Computed values

| Formula | Symmetry | Theory | Result |
|---|---|---|---|
| MgZn8 | I4/mmm | DFT-LDA | cell volume V 253.3 Å³; number of atoms in the cell 18 |
| Hf4GaGeC2 | P-6m2 | r²SCAN | cell volume V 128.1 Å³; number of atoms in the cell 8 |
| MgZrH6 | R-3m | PET-OMAD-S (machine-learned potential) | unit cell volume (hexagonal axes) 162.1 Å³; number of formula units Z 3; volume per atom 6.755 Å³ |
| NbSi6TaW | Fmm2 | GGA-PBEsol | unit cell volume (36 atoms) 505.9 Å³ |
| In5SbTe9 | P31m | rev-vdW-DF2 | cell volume (Z = 1) 477.1 Å³ |
| In2GaAs3 | Imm2 | MACE-MPA-0 (machine-learned potential) | conventional cell volume 332.7 Å³; number of atoms in the cell 12 |
| Ge8Si3Sn | Pmm2 | HSE | unit cell volume 276.4 Å³; number of atoms in the cell 12; volume per atom 23.03 Å³ |
| Cs2NbRbSe3Te | Cm | MACE-MPA-0 (machine-learned potential) | cell volume (Z = 2) 677.5 Å³; volume per atom 42.35 Å³ |
| B20 cobalt monogermanide | P213 | GGA-PBEsol | conventional cell volume 95.79 Å³; number of atoms in the cell 8 |
| RbNaMg2Bi2 | P4mm | GAM | volume of the conventional unit cell 221.9 Å³; number of formula units Z 1 |
| CdK2P2Rb2 | R-3m | r²SCAN | unit-cell volume (hexagonal axes, Z = 3) 805.1 Å³ |
| PtPdTl | C2/m | r²SCAN | unit cell volume 209.0 Å³; number of formula units Z 4 |